{"formula": "Na2Ni2NpS4", "sg": "C2/m", "xc": "r2SCAN shifted to the HSE06 gap", "n (λ = 589 nm, E nearly ⊥ ab)": 2.61, "RI at 589 nm (vibration direction 28° from b)": 3.78, "refractive index at 589 nm in a direction 27° from the a axis": 4.89}
{"formula": "NbWMo", "sg": "Cmme", "case": "at 16 GPa", "xc": "MACE-MPA-0 (machine-learned potential)", "volume [A^3/atom]": 15.8}